Computed values

With r2SCAN meta-GGA, we obtain for tetragonal BaO2 (I4/mmm, No. 139) a 1D RMS atomic displacement (O, 0 K) of 6.8 pm, a 1D RMS atomic displacement (O, 300 K) of 11.2 pm, a 1D RMS atomic displacement (Ba, 0 K) of 3.7 pm and a 1D RMS atomic displacement (Ba, 300 K) of 9.1 pm. Calculations on BaSbF5 (Pbcm, No. 57) with r2SCAN meta-GGA yield a 1D RMS atomic displacement (F, 0 K) of 7.2 pm, a 1D RMS atomic displacement (F, 300 K) of 15.4 pm, a 1D RMS atomic displacement (Sb, 0 K) of 4.0 pm, a 1D RMS atomic displacement (Sb, 300 K) of 11.5 pm, a 1D RMS atomic displacement (Ba, 0 K) of 3.8 pm and a 1D RMS atomic displacement (Ba, 300 K) of 10.3 pm.